Calculated properties

ScPdAg in I4mm (fixed ScAuAg cell) was studied in LDA, where its theoretical band gap equals 0.00 eV.
Within r2SCAN, LaCo2GeSb in P4/nmm is found to have a theoretical band gap of 0.00 eV.